Calculations on Mg replacing Sc (Mg_Sc) in FrSc(SeO4)2 (space group P-3, trigonal) with r²SCAN with HSE06 band edges (remark: further charges may be stable) yield an unpaired electron count at charge 0 of 1 and an unpaired electron count at charge -1 of 0.00.